First-principles data

Formula & Space group & Functional & Unit cell volume (24 atoms) [Å³] \\
\hline
monoclinic SrCaMgSe₃ & C2/c & r²SCAN & 621.6 \\